[r2SCAN] Ba2Zn6Ga3 intermetallic (P-62m, #189): Ba-5d N(EF) per eV per Ba atom = 0.55, Zn-3d N(EF) per eV per Zn atom = 0.012, Ga-4s N(EF) per eV per Ga atom = 0.023, Ga-4p N(EF) per eV per Ga atom = 0.77
[PET-MAD-S 1.6+D3(BJ) (machine-learned potential)] MgBrAt (C2/m, #12), free-standing 2D crystal, 1 layer: energy of cleavage = 0.18 J m-2
[r2SCAN+rVV10 with HSE06 band edges] strontium magnesium bismuth antimonide (Sr2MgBiSb) (Cmc21, #36), C substituting for Sb, in the growth that favours it most: E_form (EF at midgap) = 3.10 eV
[r2SCAN+rVV10 shifted to the HSE06 gap] silver gallium chloride (AgGaCl5) (C2/c, #15): calculated E_onset − Eg = 0.00 eV, absorption threshold for vertical transitions at α = 10 μm⁻¹ = 1.50 eV, direct optical absorption coefficient α at λ = 589 nm = 2.2 per μm, maximum theoretical PV efficiency for a 0.5-micrometer-thick absorber (direct absorption only) = 29.4 %
[r2SCAN with HSE06 band edges] C-type lutetium pyrosilicate, As substituting for Si: FWHM at 300 K of the luminescence from hole capture by a centre of charge -1 = 0.76 eV
[r2SCAN] SrMnIrP2 (I-4m2): zz component of the Sr electric-field-gradient tensor in its principal axis system = -2.59 ×10²¹ V/m², quadrupole asymmetry parameter for strontium = 0.00, magnitude of CQ(Sr) = 19.1 MHz, highest-frequency Sr NQR line = 3.18 MHz, quadrupole asymmetry parameter for manganese = 0.03
[r2SCAN] La3Rh2Si4 (C2/m): ε1 at 633 nm = 1.9, imaginary relative permittivity (2nk) at 633 nm = 13
[r2SCAN] La2MgIn intermetallic (P4/mmm, #123): E_form = -0.40 eV per atom
[r2SCAN] K2Ba(SO4)2 (R-3m, #166): ⟨V_Bader⟩(K) = 18.2 Å3, ⟨V_Bader⟩(Ba) = 23.4 Å3, ⟨V_Bader⟩(S) = 3.5 Å3, ⟨V_Bader⟩(O) = 15.4 Å3
[r2SCAN with spin–orbit coupling] Cs2Li2CeSe4 (C2/m): energy separation of the spin-split valence bands = 0.00 meV, coefficient α of the SOC-induced valence-band spin splitting = 0.00 eV Å, magnitude of the conduction-band spin splitting = 0.00 meV, spin-splitting parameter α of the conduction band = 0.00 eV Å
[r2SCAN with HSE06 band edges] a-ZrO2 covered by Cu3Al (remark: a learned potential made the glass; doubtful): p-SBH = 3.988 eV
[r2SCAN] Be2Sn2As3P (C2, #5): dimensionless Fröhlich coupling strength for electrons = 0.167, electron polaron binding energy = 5.5 meV, electron effective mass including polaronic renormalisation = 0.32 mₑ, hole Fröhlich coupling constant = 0.162, polaronic binding energy of a hole = 5.4 meV, polaron mass for holes = 0.31 mₑ
[vdW-DF3-opt2] cubic rubidium tetrahydroborate (F-43m, #216): bulk modulus K = 16 GPa [measured: RbBH4 (Fm-3m): bulk modulus 14.5 GPa]
[r2SCAN+rVV10] Li2C2N8·2H2O (P-1): electron effective mass = 6.60 mₑ
[r2SCAN with spin–orbit coupling] B1 yttrium mononitride (remark: The undoped crystal's own electrons and holes change the coefficient by 10 μV/K or more up to 10¹⁸ per cm³ at 600 K and up to 10¹⁹ at 900 K, and the second set's often at heavier doping and lower temperature too. Those values, of which some even have their sign reversed, hang on the gap, and on giving electrons and holes the same relaxation time. r2SCAN usually makes a gap too narrow. HSE06 gives these bands a gap of 1.07 eV): ni(300 K) = 3.3e+14 per cm³, ni(600 K) = 2.4e+17 per cm³, ni(900 K) = 3e+18 per cm³
[HSE06] TaO(AsO4) (Pnma, #62) (remark: without LO-TO splitting): ω_max(Γ) = 1097 cm⁻¹
[r2SCAN] Nb6InSn intermetallic (Amm2, #38): E_form = -0.14 eV per atom
[r2SCAN+D3(BJ)] In3Ga5Se4S4 (Pm, #6): hole effective mass (harmonic mean over directions) = 0.372 mₑ
[AM05] Mn3Cu2IrSi6 (C2/m): calculated E_gap = 0.00 eV
[r2SCAN+rVV10 with HSE06 band edges] R-3m Ti5Al2C3(0001) on P-4m2 Ga2AsP(100) [zincblende (110)] (remark: this method failed a lab check: a barrier's change between two metals on one substrate): n-SBH = 0.81 eV, p-SBH = 0.95 eV
[PBEsol+DMFT] copper nickel vanadium oxide (CuNiV2O7) (Cc, #9): largest lasting magnetic moment of any d shell in the paramagnetic regime = 1.829 μB, maximum instantaneous local moment of a d shell = 1.882 μB
[r2SCAN] silver zinc antimonide (Ag6ZnSb) (P-1, #2): electron occupation of the 5p subshell per antimony atom = 3.9, mean energy of the filled antimony 5p states measured from the Fermi level = -3.35 eV
[r2SCAN+rVV10] Er(NO3)3 (P21/c, #14): bulk modulus K = 29 GPa
[HSE06] CuB3S4 (C2/m, #12): calculated E_gap = 2.34 eV